Simulation summary

- Cr<sub>2</sub>V<sub>3</sub>Se<sub>6</sub> in #162: r2SCAN (remark: the magnetic order is undecided) magnetic moment 0.00 μB/formula unit
- As<sub>8</sub>S<sub>16</sub> in #75: r2SCAN+D4 magnetic moment 0.00 μB/formula unit
- HgCdTe<sub>2</sub> in #122: r2SCAN+rVV10 magnetic moment 0.00 μB/formula unit
- cesium tetraiodogallate (CsGaI<sub>4</sub>) in #82: r2SCAN+rVV10 magnetic moment 0.00 μB/formula unit